With a learned potential, on slabs that it relaxed and DFT didn't, we obtain for Pr5Ge2Te2 (Cmce) a mean surface energy of the equilibrium shape, from slabs that a learned potential relaxed and DFT didn't of 0.94 J/m², a share of the equilibrium shape on its main form of face, from slabs that a learned potential relaxed and DFT didn't of 35 %, a flatness of the equilibrium shape, from slabs that a learned potential relaxed and DFT didn't of 1.489, an elongation of the equilibrium shape, from slabs that a learned potential relaxed and DFT didn't of 1 and a sphericity of the equilibrium shape, from slabs that a learned potential relaxed and DFT didn't of 0.92.